Computed values

Formula  Symmetry  Theory  Remark  Result
Al3 La3 Ni1 Sn2  P-62m  DFT (r2SCAN)  -  energy above the ground-state hull 122 meV atom⁻¹; cohesive energy per atom 4.39 eV atom⁻¹; density of states at the Fermi level 0.61 per eV per atom; Sommerfeld constant without mass enhancement 12.87 mJ/(mol K²); crystal density 5.95 g/cc; E_form (SOC) -0.645 eV atom⁻¹
Ca1 Ga6 Pd4  P-6m2  DFT (r2SCAN)  -  energy above the ground-state hull 54 meV atom⁻¹; cohesive energy per atom 3.83 eV atom⁻¹; density of states at the Fermi level 0.31 per eV per atom; Sommerfeld constant without mass enhancement 8.0 mJ/(mol K²); crystal density 7.86 g/cc
Bi-substituted Pd2Al3 (1 of 12 Al sites)  -  DFT (r2SCAN)  it fails the test of stability  volume change vs. the unreacted elements 0.08 %; enthalpy of formation -0.7088 eV/atom; reaction energy for formation from competing phases 0.0853 eV/atom
CaMgNi2Ge2  P-3m1  DFT (r2SCAN)  -  energy above the ground-state hull 19 meV atom⁻¹; cohesive energy per atom 3.98 eV atom⁻¹; density of states at the Fermi level 0.45 per eV per atom; Sommerfeld constant without mass enhancement 6.36 mJ/(mol K²); crystal density 5.32 g/cc